Simulation summary

At the r²SCAN level, the Al–Ni exchange defect in Al<sub>2</sub>NiSc (Cmcm, no. 63) (charge: 0) shows an antisite pair formation energy (nearby sites) of 1.81 eV.
At the r²SCAN level, the Al–Mo exchange defect in lacunar spinel Mo<sub>4</sub>AlS<sub>8</sub> (F-43m, no. 216) (charge: 0) shows an antisite pair formation energy (nearby sites) of 2.88 eV.
At the r²SCAN level, Rh and Sc on each other's sites in ScRh3B (Pm-3m) (charge: 0) shows an antisite pair formation energy (nearby sites) of 5.45 eV.
According to r²SCAN, the As–Hf exchange defect in HfAs<sub>2</sub> (hafnium diarsenide) (Pnma, no. 62) (charge: 0) has an antisite pair formation energy (nearby sites) of 3.22 eV.
At the r²SCAN level, the Cu–Ru exchange defect in quadruple perovskite calcium copper ruthenate (charge: 0) shows an antisite pair formation energy (nearby sites) of 1.70 eV.